DFT results

* LiYbAs (Pnma): DFT-r2SCAN DOS(EF) 0.19 per eV per atom